DFT results

Task: estimate the PBE+D3(BJ) result for B₂PSb (P3m1, No. 156).
Answer: cell volume 57.84 Å³ and number of atoms in the cell 4

Task: estimate the r2SCAN+D3(BJ) result for the hafnium zirconium selenide HfZrSe₄ (P2/m, No. 10).
Answer: unit cell volume 155.8 Å³ and number of atoms in the cell 6

Task: estimate the HSE06 result for the magnesium beryllium nickel oxide Mg₃Be₃NiO₈ (C2/m, No. 12).
Answer: cell volume V 244.1 Å³ and number of atoms in the cell 30

Q: What does B3LYP+SOC give for Na₈SF₆ (R-3, No. 148)?
A: The volume of the unit cell (hexagonal axes) is 732.5 Å³, the number of formula units Z is 3 and the volume per atom is 16.28 Å³.

Q: What does r2SCAN give for the scandium gallium aluminum oxide ScGaAl₂O₆ (P-3m1, No. 164)?
A: The unit cell volume is 99.58 Å³ and the number of formula units Z is 1.

Q: What does PBE give for Ga₄Sb₃Bi (P-43m, No. 215)?
A: The unit cell volume (8 atoms) is 246.0 Å³ and the volume per atom is 30.75 Å³.

Q: What does HSE12s give for Ti₂HfBi intermetallic (P4/mmm, No. 123)?
A: The volume of the unit cell is 79.42 Å³, the number of atoms in the cell is 4 and the volume per atom is 19.86 Å³.

Q: What does PET-OMat-S (machine-learned potential) give for YNiIn₅ intermetallic (P4/mmm, No. 123)?
A: The unit cell volume (Z = 1) is 160.1 Å³.

Q: What does r2SCAN+D3(BJ) give for VMoSe₃Te (P3m1, No. 156)?
A: The unit-cell volume (Z = 1) is 129.4 Å³.

Q: What does PBE+SOC give for α-Ti (P63/mmc)?
A: The volume of the unit cell is 34.68 Å³, the number of atoms in the cell is 2 and the volume per atom is 17.34 Å³.

Q: What does r2SCAN+rVV10 give for Sr2Rh2GeSi (P4mm)?
A: The unit cell volume is 146.9 Å³ and the number of atoms in the cell is 6.

Q: What does r2SCAN give for the radium magnesium fluoride Ra₂MgF₆ (I4/mmm, No. 139)?
A: The unit cell volume (18 atoms) is 283.7 Å³ and the volume per atom is 15.76 Å³.

Task: estimate the PBEsol result for Au₂CuAg₅ intermetallic (I4/mmm, No. 139).
Answer: conventional cell volume 257.9 Å³ and number of formula units Z 2

Q: What does PBEsol give for ThP (Pm-3m)?
A: The unit cell volume is 43.25 Å³ and the number of formula units Z is 1.

Q: What does PET-OMat-S (machine-learned potential) give for Cd₃ZnS₃Se (R3m, No. 160)?
A: The unit cell volume (hexagonal axes) is 610.2 Å³, the number of formula units Z is 3 and the volume per atom is 25.42 Å³.

Task: estimate the MEAM (force field) result for Co₅Ni₇ intermetallic (C2/m, No. 12).
Answer: volume of the unit cell (24 atoms) 264.2 Å³

Task: estimate the HSEsol result for the cesium erbium sulfide CsErS₂ (R-3m, No. 166).
Answer: volume of the unit cell (hexagonal axes, 12 atoms) 332.1 Å³ and volume per atom 27.67 Å³

Q: What does PBEsol give for Ca₄Ag₃AuPb₈ intermetallic (I-42m, No. 121)?
A: The unit-cell volume (32 atoms) is 820.2 Å³.

Task: estimate the r2SCAN+rVV10 result for Rb₃AsS₃ (P2₁3, No. 198).
Answer: cell volume V 907.8 Å³ and number of atoms in the cell 28

Q: What does MACE-MPA-0 (machine-learned potential) give for the lanthanum yttrium aluminum oxide LaY₂AlO₆ (Pmn2₁, No. 31)?
A: The cell volume is 287.1 Å³, the number of formula units Z is 2 and the volume per atom is 14.35 Å³.

Task: estimate the PET-MAD-S 1.6 (machine-learned potential) result for Cu₂ZnGeS₂Se₂ (Fmm2, No. 42).
Answer: conventional cell volume 644.6 Å³ and number of atoms in the cell 32

Q: What does SevenNet-l3i5 (machine-learned potential) give for ZrTaSe₂Te₂ (P2/m, No. 10) (remark: doubtful: it relaxed to a cell whose proportions differ from the given one's by over 8%)?
A: The unit-cell volume is 174.2 Å³ and the number of atoms in the cell is 6.

Q: What does PBEsol give for In₃Al₂GaP₃As₃ (Cm, No. 8)?
A: The unit cell volume is 577.8 Å³ and the number of formula units Z is 2.

Task: estimate the PBE result for perovskite BaZrS3 (Pnma).
Answer: unit cell volume 505.4 Å³ and number of formula units Z 4

Task: estimate the MS-PBEl result for chalcopyrite CuGaS₂.
Answer: cell volume 302.8 Å³ and number of atoms in the cell 16

Q: What does MACE-MPA-0 (machine-learned potential) give for Gd6As2P3Te (C2/m)?
A: The volume of the conventional unit cell is 608.0 Å³ and the number of formula units Z is 2.

Q: What does r2SCAN give for the magnesium vanadium cobalt boride Mg₂VCo₅B₂ (P4/mbm, No. 127)?
A: The unit cell volume is 210.2 Å³ and the number of atoms in the cell is 20.

Q: What does HSE06 give for YScInAl intermetallic (P4mm, No. 99)?
A: The volume of the conventional unit cell is 91.24 Å³ and the number of atoms in the cell is 4.

Q: What does r2SCAN give for Ba₆Au₂Al intermetallic (Immm, No. 71)?
A: The cell volume is 1513 Å³ and the number of atoms in the cell is 36.

Task: estimate the r2SCAN+rVV10 result for TlSrAsS₄ (P2₁/m, No. 11).
Answer: volume of the conventional unit cell (14 atoms) 367.9 Å³

Q: What does PBEsol give for the titanium aluminum nitride TiAlN₂ (P4/mmm, No. 123)?
A: The unit cell volume (Z = 1) is 35.70 Å³.

Task: estimate the r2SCAN result for LaPt2Si (Pnma).
Answer: unit-cell volume (16 atoms) 307.0 Å³